First-principles data

Compound & Symmetry & Functional & Result \\
\hline
Cs$_2$AgSbF$_6$ & #225 & DFT (r2SCAN) & volume of the unit cell (40 atoms) 794.4 Å³ \\
Ba$_3$Ga$_2$(HPO$_3$)$_6$ & #148 & DFT (r2SCAN) & volume of the conventional unit cell (hexagonal axes) 2724 Å³; number of formula units Z 6 \\